Calculated properties

Within r²SCAN, Zr2FeIr [Fm-3m] is found to have a Zr 4d partial density of states at the Fermi level per eV per Zr atom of 0.43, a Fe 3d partial density of states at the Fermi level per eV per Fe atom of 0.31 and an Ir 5d partial density of states at the Fermi level per eV per Ir atom of 0.21.

Within MS0, D022 NbPd3 ((110) biaxial strain, ε = +3%) is found to have a density of states within about 0.2 eV of the Fermi energy of 0.455 states/eV per atom and a ⟨v_F⟩ of 4.590 10⁵ m/s.